Calculated properties

Compound  Symmetry  Method  Result  expt.
SrCeN2  R-3m  r2SCAN  G 63.7 GPa; elastic modulus (E) 163 GPa; Poisson's ratio 0.28; calculated density 6.19 g/cm³; bulk modulus (K) 124 GPa; universal anisotropy index A^U 0.28  -
Ba4SnF10  I4/m  r2SCAN  G 24.0 GPa; elastic modulus (E) 63.9 GPa; Poisson's ratio 0.33; calculated density 4.98 g/cm³; bulk modulus (K) 64.0 GPa; universal anisotropy index A^U 0.02  -
CoFe3Sb2(PO4)6  R3  r2SCAN+U  G 29.7 GPa; elastic modulus (E) 75.7 GPa; Poisson's ratio 0.27; calculated density 3.66 g/cm³; bulk modulus (K) 54.5 GPa; universal anisotropy index A^U 3.1  -
Hg2Zn2Se3S  Pc  r2SCAN+rVV10  G 20 GPa; elastic modulus (E) 55 GPa  -
MoFeNi2  I4/mmm  r2SCAN  G 91.9 GPa; elastic modulus (E) 241 GPa; Poisson's ratio 0.31; calculated density 9.34 g/cm³; bulk modulus (K) 212 GPa; universal anisotropy index A^U 1.7  -
MgCr2Ge4O12  C2  r2SCAN+U  G 53.1 GPa; elastic modulus (E) 139 GPa; Poisson's ratio 0.31; calculated density 4.53 g/cm³; bulk modulus (K) 116 GPa; universal anisotropy index A^U 2.2  -
BaSrFe4O8  Cmc21  r2SCAN+U  G 34.4 GPa; elastic modulus (E) 89.7 GPa; Poisson's ratio 0.30; calculated density 4.61 g/cm³; bulk modulus (K) 73.9 GPa; universal anisotropy index A^U 0.15  -
Sc2PtGa8  P4/mmm  r2SCAN  G 37.1 GPa; elastic modulus (E) 98.3 GPa; Poisson's ratio 0.32; calculated density 7.42 g/cm³; bulk modulus (K) 92.6 GPa; universal anisotropy index A^U 0.53  -
NpMn2Ge2  I4/mmm  r2SCAN  G 61.1 GPa; elastic modulus (E) 147 GPa; Poisson's ratio 0.20; calculated density 8.85 g/cm³; bulk modulus (K) 81.5 GPa; universal anisotropy index A^U 0.15  -
La2CoGeO6  P21/c  r2SCAN+U  G 76.0 GPa; elastic modulus (E) 198 GPa; Poisson's ratio 0.30; calculated density 7.00 g/cm³; bulk modulus (K) 164 GPa; universal anisotropy index A^U 0.10  -
Y4InAl3  P4/mmm  r2SCAN  G 34.9 GPa; elastic modulus (E) 88.8 GPa; Poisson's ratio 0.27; calculated density 4.74 g/cm³; bulk modulus (K) 65.0 GPa; universal anisotropy index A^U 3.5  -
CuInSeS  Cc  r2SCAN  G 25 GPa; elastic modulus (E) 68 GPa  -
Cd3Hf2O7  Cmc21  r2SCAN  G 67 GPa; elastic modulus (E) 177 GPa  -
C6H6CuN8O4  P21/c  r2SCAN+rVV10  G 10.2 GPa; elastic modulus (E) 26.4 GPa; Poisson's ratio 0.29; calculated density 2.14 g/cm³; bulk modulus (K) 19.6 GPa; universal anisotropy index A^U 2.5  -
ZrSi2  Cmmm  r2SCAN  G 97.8 GPa; elastic modulus (E) 234 GPa; Poisson's ratio 0.20; calculated density 4.81 g/cm³; bulk modulus (K) 128 GPa; universal anisotropy index A^U 0.28  ZrSi2 (Cmcm): Poisson's ratio 0.22; ZrSi2 (orthorhombic, Cmcm): Young's modulus 234.8 GPa, density 4880 kg/m³
Tb2Pd2In  P4/mbm  r2SCAN  G 35.2 GPa; elastic modulus (E) 93.8 GPa; Poisson's ratio 0.33; calculated density 9.76 g/cm³; bulk modulus (K) 93.1 GPa; universal anisotropy index A^U 0.34  -
Cs11InNb4Te4S12  P1  r2SCAN+rVV10  G 7 GPa; elastic modulus (E) 17 GPa  -
MgSb  Pbca  r2SCAN+rVV10  G 22.6 GPa; elastic modulus (E) 58.1 GPa; Poisson's ratio 0.29; calculated density 4.52 g/cm³; bulk modulus (K) 45.3 GPa; universal anisotropy index A^U 0.51  -
Ca8In2SiN4  Ibam  r2SCAN  G 29.6 GPa; elastic modulus (E) 73.4 GPa; Poisson's ratio 0.24; calculated density 3.11 g/cm³; bulk modulus (K) 47.1 GPa; universal anisotropy index A^U 0.45  -
Ni12GaSn3  P4/mmm  r2SCAN  G 87.7 GPa; elastic modulus (E) 228 GPa; Poisson's ratio 0.30; calculated density 9.63 g/cm³; bulk modulus (K) 189 GPa; universal anisotropy index A^U 0.47  -
Cs2Hg3Sn2S8  P-1  r2SCAN+rVV10  G 9.2 GPa; elastic modulus (E) 24.1 GPa; Poisson's ratio 0.31; calculated density 5.19 g/cm³; bulk modulus (K) 20.4 GPa; universal anisotropy index A^U 1.4  density 5.207 g/cm³ (triclinic, from X-ray cell)
Nb2VRh  Ama2  r2SCAN  G 95.5 GPa; elastic modulus (E) 250 GPa; Poisson's ratio 0.31; calculated density 8.88 g/cm³; bulk modulus (K) 216 GPa; universal anisotropy index A^U 0.50  -
LaCuIn2  I4/mmm  r2SCAN  G 32.1 GPa; elastic modulus (E) 81.9 GPa; Poisson's ratio 0.28; calculated density 7.54 g/cm³; bulk modulus (K) 60.5 GPa; universal anisotropy index A^U 0.08  -
Sr4Pt  Cmce  r2SCAN+rVV10  G 9.7 GPa; elastic modulus (E) 24.5 GPa; Poisson's ratio 0.27; calculated density 4.02 g/cm³; bulk modulus (K) 17.3 GPa; universal anisotropy index A^U 0.48  -
Sc4ZrAg3  P4/mmm  r2SCAN  G 22.6 GPa; elastic modulus (E) 61.7 GPa; Poisson's ratio 0.36; calculated density 5.91 g/cm³; bulk modulus (K) 75.5 GPa; universal anisotropy index A^U 7.1  -
Pd2Cu9Au  P4/mmm  r2SCAN  G 56.5 GPa; elastic modulus (E) 152 GPa; Poisson's ratio 0.35; calculated density 10.8 g/cm³; bulk modulus (K) 167 GPa; universal anisotropy index A^U 1.2  -
Y6AuIn5  Cmmm  r2SCAN  G 20.8 GPa; elastic modulus (E) 56.6 GPa; Poisson's ratio 0.36; calculated density 6.94 g/cm³; bulk modulus (K) 66.3 GPa; universal anisotropy index A^U 7.7  -
Sr2Bi2Ti2OF2  I4/mmm  r2SCAN  G 39.7 GPa; elastic modulus (E) 99.7 GPa; Poisson's ratio 0.25; calculated density 6.72 g/cm³; bulk modulus (K) 64.6 GPa; universal anisotropy index A^U 0.43  -
MnRuRhSn  F-43m  r2SCAN  G 90.5 GPa; elastic modulus (E) 235 GPa; Poisson's ratio 0.30; calculated density 10.3 g/cm³; bulk modulus (K) 194 GPa; universal anisotropy index A^U 0.54  -
Cr2RuPt9  P4/mmm  r2SCAN  G 88.7 GPa; elastic modulus (E) 236 GPa; Poisson's ratio 0.33; calculated density 18.2 g/cm³; bulk modulus (K) 234 GPa; universal anisotropy index A^U 0.25  -
Sr5Ca5Mg2  C2/m  r2SCAN  G 7.1 GPa; elastic modulus (E) 18.5 GPa; Poisson's ratio 0.30; calculated density 2.14 g/cm³; bulk modulus (K) 15.6 GPa; universal anisotropy index A^U 4.1  -
VFe4Co  P3m1  r2SCAN  G 106 GPa; elastic modulus (E) 262 GPa  -